{"compound": "MgHg2 (102)", "space_group": "P4/nmm", "method": "DFT (r2SCAN)", "work function [eV]": 3.84}
{"compound": "antimonene monolayer contacted by CoSi2 (110)", "method": "r2SCAN+rVV10 with HSE06 band edges", "remark": "the sheet didn't stay whole; this method failed a lab check: a barrier's change between two contacts, against spectra", "electron barrier [eV]": 0.910, "hole barrier [eV]": 0.560}